DFT results

| formula | space group | theory | E_form [eV/atom] |
|---|---|---|---|
| Ba3In2Pt | C2/c, #15 | r2SCAN | -0.6 |